We ran rVV10 on silicon arsenide (SiAs) (R3m, rhombohedral) (with the lattice vectors of SiP) and found that its elastic constant C33 is 74.17 GPa, its elastic constant C44 is 15.80 GPa and its Poisson's ratio (Hill average) is 0.280. When C15 CaAl₂ (Fd3̄m, cubic) is calculated with optB86b-vdW, the elastic constant C33 is 117 GPa, the elastic constant C44 is 41.8 GPa and the elastic constant C66 is 41.8 GPa. We ran GGA-PBEsol on In₂Al₄P₅Bi (P3m1, trigonal) and found that its elastic constant C33 is 132.7 GPa, its elastic constant C44 is 26.80 GPa, its Poisson's ratio (Hill average) is 0.306, its longitudinal speed of sound in a polycrystal is 5.164 km/s, its transverse speed of sound in a polycrystal is 2.732 km/s and its elastic Debye temperature is 316.6 K. We ran optB86b-vdW on cadmium telluride (CdTe) and found that its elastic constant C33 is 48.9 GPa, its elastic constant C44 is 18.1 GPa and its elastic constant C66 is 18.1 GPa. Measurements on it find a C44 of 20.4 GPa (cubic).